Simulation summary

Zr5Pd5Cu2Au8 in P2/c; DFT-r2SCAN; conventional cell volume (40 atoms): 678.0 Å³; volume per atom: 16.95 Å³
lanthanum lithium silicide (LaLiSi) in P63/mmc; DFT-PBEsol; unit cell volume (Z = 2): 134.4 Å³; volume per atom: 22.40 Å³
MgIn9Bi2 intermetallic in P4/mmm; DFT-r2SCAN; unit cell volume: 325.4 Å³; number of atoms in the cell: 12
zinc cadmium selenide (Zn5CdSe6) in P31m; DFT-r2SCAN; unit cell volume: 284.1 Å³; number of atoms in the cell: 12
In3GaTe3Se in Immm; DFT-PBEsol; cell volume: 432.8 Å³; number of formula units Z: 2
CsCl-type HfOs; DFT-PBE; unit cell volume: 34.66 Å³; number of atoms in the cell: 2; volume per atom: 17.33 Å³
thallium gallium sulfide (TlGa3S4) in I422; DFT-PBEsol; conventional cell volume (Z = 2): 344.3 Å³
Co7Pd intermetallic in Imm2; MACE-MPA-0 (machine-learned potential); conventional cell volume: 184.9 Å³; number of atoms in the cell: 16
Ca2Mn2AsCl5 in P-4m2; r²SCAN+U+rVV10; unit cell volume: 267.1 Å³; number of atoms in the cell: 10; volume per atom: 26.71 Å³
HfZrO4 in P-4m2; DFT-r2SCAN; unit cell volume (6 atoms): 66.92 Å³
Ca2P2Se6 in P21/c; DFT-r2SCAN; conventional cell volume (20 atoms): 505.8 Å³
Ag9In2Bi intermetallic in P2/m; DFT-PBEsol; conventional cell volume: 220.8 Å³; number of formula units Z: 1; volume per atom: 18.40 Å³
SrTe2O6 in R3; MACE-MPA-0+D3(BJ) (machine-learned potential); volume of the conventional unit cell (hexagonal axes): 408.3 Å³; number of formula units Z: 3; volume per atom: 15.12 Å³
GaSiTe3 in P-31m; r²SCAN+rVV10; volume of the unit cell: 292.0 Å³; number of atoms in the cell: 10
CrB3O6 in Fdd2; DFT-PBE; unit cell volume (80 atoms): 689.6 Å³; volume per atom: 8.620 Å³
CdMg4SeTe4 in Imm2; DFT-PBEsol; conventional cell volume: 641.3 Å³; number of atoms in the cell: 20
HgSbAs in P3m1; DFT (LDA); unit cell volume: 71.56 Å³; number of formula units Z: 1
niobium bromide (NbBr4) in Fdd2; r²SCAN+D4; volume of the unit cell: 2302 Å³; number of formula units Z: 16
AgAsSe in Pnma; DFT-r2SCAN; volume of the unit cell (Z = 4): 307.3 Å³
Nb5CuB3 in Cmcm; DFT-r2SCAN; cell volume V (144 atoms): 1868 Å³
Hf3Nb5C7N in Amm2; DFT-r2SCAN; unit-cell volume: 370.5 Å³; number of formula units Z: 2; volume per atom: 11.58 Å³
TiPd6Bi intermetallic in P4/mmm; BEEF-vdW; cell volume V: 134.6 Å³; number of formula units Z: 1; volume per atom: 16.82 Å³
Cs2Cu3CoF10 in P-1; r²SCAN+U; unit cell volume (Z = 1): 248.2 Å³
Ga6N5As in Cm; DFT-r2SCAN; cell volume V (Z = 2): 310.4 Å³; volume per atom: 12.93 Å³
W in Im-3m; DFT-PBEsol; volume of the conventional unit cell: 31.43 Å³; number of atoms in the cell: 2
gallium aluminum oxide (GaAlO3) in R-3; DFT-PBE; cell volume V (hexagonal axes, 30 atoms): 283.5 Å³; volume per atom: 9.452 Å³
Ba2AuZn intermetallic in P4/mmm; DFT-r2SCAN; cell volume V (4 atoms): 131.2 Å³
Ti3Ru4Pt2Al3 intermetallic in P-3m1; DFT-PBEsol; unit cell volume: 167.6 Å³; number of formula units Z: 1
Sc2Ge2Se5 in P-3m1; DFT (LDA); cell volume V (9 atoms): 199.5 Å³
cesium sodium aluminum antimonide (Cs2NaAlSb2) in Ibam; r²SCAN+rVV10; cell volume: 874.6 Å³; number of atoms in the cell: 24; volume per atom: 36.44 Å³
Li2PdO2 in Immm; DFT-r2SCAN; conventional cell volume (Z = 2): 103.0 Å³
Ti8NiCu3 in P4/mmm; DFT-PBEsol; unit cell volume (Z = 1): 176.1 Å³; volume per atom: 14.67 Å³